DFT results

Task: estimate the r²SCAN result for the Zr-Pt-Al compound Zr$_3$Pt$_2$Al [Fd$\bar{3}$m, No. 227].
Answer: D$_{calc}$ 10.17 g/cm³, decomposition energy (negative if stable) 62 meV/atom, atomisation energy per atom 6.27 eV per atom and DOS at the Fermi level 0.78 per eV per atom

Task: estimate the r2SCAN+U result for KMoO3 [Pm-3m] (remark: the magnetic order is undecided).
Answer: largest atomic magnetic moment 0.51 Bohr magnetons, volume magnetization μ$_{0M}$ 0.00 T, abs((N_↑ − N_↓)/(N_↑ + N_↓)) at E$_F$ 0.0 % and energy of the lowest non-ferromagnetic order relative to the ferromagnetic state -3 meV per magnetic atom

Task: estimate the r²SCAN result for Ag$_2$SrSiS$_4$ [I$\bar{4}$2m, No. 121].
Answer: highest hole effective mass in any crystal direction 0.841 mₑ and VB1–VB2 splitting at the VBM 1.68 eV

Task: estimate the HSE06 with spin-orbit coupling where it matters result for ZnGeSe$_2$ [P3m1, No. 156].
Answer: electron effective mass 0.28 mₑ